Computed values

When the Ti-Pd-Cu compound Ti2PdCu (P4/mmm, #123) is calculated with DFT-r2SCAN, the volume of the conventional unit cell (Z = 1) is 59.16 Å³.

When Cu2ScIrS4 (copper scandium iridium sulfide) (Pm, #6) is calculated with DFT-r2SCAN, the volume of the conventional unit cell is 135.6 Å³ and the number of atoms in the cell is 8.